Calculated properties

crystal	space group	system	theory	remark	result
Nb3TeCl7	P-3m1	-	r2SCAN with spin–orbit coupling	The undoped crystal's own electrons and holes change the coefficient by 10 μV/K or more up to 10¹⁸ per cm³ at 600 K and up to 10²⁰ at 900 K, and the second set's often at heavier doping and lower temperature too. Those values, of which some even have their sign reversed, hang on the gap, and on giving electrons and holes the same relaxation time. r2SCAN usually makes a gap too narrow. HSE06 gives these bands a gap of 1.57 eV; The holes are so heavy that they may hop rather than move in bands, which the calculation assumes	number density of carriers of each sign without doping at 600 K 3e+17 per cm³; number density of carriers of each sign without doping at 900 K 8.5e+18 per cm³
PuOsH5	Cmcm	-	r2SCAN	-	calculated bandgap 0.54 eV
monoclinic LiSeS<sub>7</sub>	Cm, no. 8	-	r2SCAN+D3(BJ)	-	formation energy per atom -0.22 eV/atom
tetragonal TbSF	P4/nmm, no. 129	zirconium dopant on a terbium site	r2SCAN with HSE06 band edges	further charges may be stable; 4f levels left out	donor level (+1/0) above E<sub>v</sub> 2.07 eV; donor level (+1/0) below E<sub>c</sub> 0.10 eV